Simulation summary

[r2SCAN+rVV10] TcO3Cl (R3m, No. 160): conventional cell volume (hexagonal axes, 15 atoms) = 297.8 Å³
[r2SCAN+rVV10] TiPoTe (P3m1, No. 156): conventional cell volume = 86.01 Å³, number of formula units Z = 1
[vdW-DF2] Mg2PtSn (P4/mmm): conventional cell volume = 86.39 Å³, number of formula units Z = 1
[r2SCAN] Sr2HfPbO6 (Fm-3m, No. 225): conventional cell volume = 579.4 Å³, number of formula units Z = 4
[r2SCAN] VMnGa5 (Cmmm): conventional cell volume (28 atoms) = 419.7 Å³
[PBEsol] InGeSb2 (R-3m, No. 166): conventional cell volume (hexagonal axes) = 306.0 Å³, number of atoms in the cell = 12
[r2SCAN] BaSr3Hf4O12 (P4/mmm, No. 123): conventional cell volume = 282.4 Å³, number of formula units Z = 1
[r2SCAN+rVV10] CaMn2F6 (P42/mnm, No. 136): conventional cell volume (18 atoms) = 247.5 Å³
[r2SCAN] Ca2RhPtSn4 (Amm2): conventional cell volume (Z = 2) = 361.9 Å³
[r2SCAN] vanadium arsenide (Cmcm, No. 63): conventional cell volume = 131.3 Å³, number of atoms in the cell = 8
[LDA] IrAl (Pm, No. 6): conventional cell volume (8 atoms) = 111.8 Å³
[PBE+D3(BJ)] TaMoSn2S8 (Pmm2, No. 25): conventional cell volume = 246.7 Å³, number of atoms in the cell = 12
[PBEsol] Sr2HgO3 (R-3m, No. 166): conventional cell volume (hexagonal axes, 18 atoms) = 334.8 Å³
[HSE06] SnTiO3 (R-3c): conventional cell volume (hexagonal axes) = 355.6 Å³, number of atoms in the cell = 30
[MACE-MPA-0 (machine-learned potential)] karrooite (magnesium dititanate) (Cmcm, No. 63): conventional cell volume = 374.9 Å³, number of formula units Z = 4, volume per atom = 11.72 Å³
[PBEsol] Co2Ni2GePb (P4mm, No. 99): conventional cell volume = 80.75 Å³, number of atoms in the cell = 6